DFT results

Crystal & Symmetry & System & Functional & Remark & Result \\
\hline
aluminium selenide & Cc, monoclinic & beryllium incorporated on the aluminum sublattice, Wyckoff site 4a, (x, y, z) = (0.16, 0.4, 0.49), atomic chemical potentials minimizing the defect formation energy & r²SCAN with HSE06 band edges & further charges may be stable & formation energy (charge +1, Fermi level at VBM) 1.46 eV; formation energy (charge 0, Fermi level at VBM) 0.62 eV; formation energy (charge -1, Fermi level at VBM) 1.40 eV \\
Mg$_3$Pd$_4$In$_4$ & Immm, orthorhombic & - & r2SCAN & - & intensity reflection coefficient at 450 nm 66 %; intensity reflection coefficient at 550 nm 69 %; intensity reflection coefficient at 633 nm 72 %; intensity reflection coefficient at 650 nm 73 % \\
C$_4$H$_{16}$CaCl$_2$N$_8$O$_4$ & P2$_1$/c, monoclinic & - & r²SCAN+rVV10 & - & average partial charge on calcium by Bader partitioning 1.65 e; average partial charge on carbon by Bader partitioning 2.04 e; average partial charge on oxygen by Bader partitioning -1.32 e; average partial charge on nitrogen by Bader partitioning -1.31 e; average partial charge on hydrogen by Bader partitioning 0.47 e; average partial charge on chlorine by Bader partitioning -0.79 e \\
BaNiGe & Cmce & - & r2SCAN & - & enthalpy of formation -0.54 eV/atom \\
NiRh$_6$Ir & C2/m, monoclinic & - & r2SCAN & - & enthalpy of formation 0.01 eV/atom \\
C$_{16}$H$_{15}$NOS & P1, triclinic & - & r²SCAN+rVV10 & - & magnitude of e²qQ/h at the N site 5.59 MHz; max. NQR freq. (N) 4.21 MHz; principal component of the electric field gradient at the sulfur site 16.5 ×10²¹ V/m²; sulfur electric field gradient (EFG) asymmetry parameter 0.62; magnitude of e²qQ/h at the S site 27.8 MHz; max. NQR freq. (S) 14.8 MHz \\
Nb2Ru2CN & Imm2 & - & PET-OMAD-S (machine-learned potential) & - & enthalpy of formation -0.25 eV/atom \\
Ag4CoF7 & P-1 & - & HSE06 & - & calculated energy band gap 1.65 eV \\
CaSiTeO6 & P312 & electrons & r²SCAN with spin–orbit coupling & - & maximum PF/τ at 300 K 3.2 ×10¹⁰ W/(m K² s); maximum PF/τ at 600 K 8.5 ×10¹⁰ W/(m K² s); maximum PF/τ at 900 K 14 ×10¹⁰ W/(m K² s) \\
Fm$\bar{3}$m NaCl(100) on top of I4$_1$/a SrWO$_4$(001) & - & - & r²SCAN+rVV10 & - & separation work 0.616 J/m²; shortest nearest-neighbor distance across the interface 2.29 Å; interfacial dipole energy -0.454 eV \\
Ti4NbC3N2 & R-3m & - & r2SCAN & - & mass per unit volume 5.73 g cm⁻³; ΔE vs. competing phases 10 meV atom⁻¹; cohesion energy 7.07 eV/atom; N(E$_F$) 0.29 per eV per atom \\
BaPtAl & P4/nmm & - & r²SCAN+rVV10 & - & volume-specific absorption cross-section σ$_{abs}$/V of a small sphere in H₂O (400–700 nm) 27 μm²/μm³; volume-specific absorption cross-section σ$_{abs}$/V of a small sphere in H₂O (700–1350 nm) 4.7 μm²/μm³ \\
Zr$_2$SeS$_2$ & C2/m, monoclinic & - & r2SCAN & - & bulk modulus B 79 GPa \\
Ca3TeSe2 & P-3m1 & - & r²SCAN+rVV10 & - & averaged Ca self-IFC 75 N/m; averaged Te self-IFC 87 N/m; averaged Se self-IFC 79 N/m \\
Ag$_2$Al$_2$TeS$_3$ & C2, monoclinic & - & r2SCAN & - & energy above the convex hull 49 meV atom⁻¹; cohesion energy 3.77 eV/atom; mass per unit volume 4.39 g cm⁻³; energy of formation including the spin-orbit interaction -0.763 eV/atom \\
La$_4$InCl$_5$ & P$\bar{1}$, triclinic & - & SG4 & - & N(E) within ~0.4 eV of E$_F$ 0.562 states/eV per atom \\
F$\bar{4}$3m BeTe(100) on top of Ibam SiS$_2$(010) & - & - & r²SCAN+rVV10 & - & separation work 0.374 J/m²; shortest nearest-neighbor distance across the interface 2.22 Å; interfacial dipole energy 2.27 eV \\
V$_2$Se$_3$ & C2/m, monoclinic & - & r²SCAN+rVV10 & - & energy above the convex hull 158 meV atom⁻¹; cohesion energy 4.45 eV/atom; mass per unit volume 5.57 g cm⁻³ \\
Sr$_2$Ca$_3$Ga$_5$Si$_5$ & P$\bar{6}$m2, hexagonal & - & r2SCAN & - & wavelength at the reflectance minimum 700 nm; dip reflectance 33 % \\
Y$_8$PtS$_3$ & P6$_3$mc, hexagonal & - & r²SCAN+rVV10 & - & 4d-projected local density of states at the Fermi level per eV per yttrium atom 0.74; 5d-projected local density of states at the Fermi level per eV per platinum atom 0.15; 3p-projected local density of states at the Fermi level per eV per sulfur atom 0.051 \\
Zr3TiC4 & R-3m & - & r2SCAN & - & mass per unit volume 6.21 g cm⁻³; ΔE vs. competing phases 47 meV atom⁻¹; cohesion energy 7.48 eV/atom; N(E$_F$) 0.14 per eV per atom \\
FeUBr$_6$ & C2/m, monoclinic & - & HSE06 & - & calculated energy band gap 2.88 eV \\
Pd$_8$Au$_2$B & Imm2, orthorhombic & - & r2SCAN & - & imaginary part of the interband dielectric function at 3 eV 12; imaginary part of the interband dielectric function at 5 eV 5.2 \\
amorphous B61P22Ca17 oxide & - & - & r²SCAN+rVV10 & a learned potential made the glass & harmonic specific heat at 500 K 1.06 kJ/(kg K); harmonic specific heat at 600 K 1.14 kJ/(kg K) \\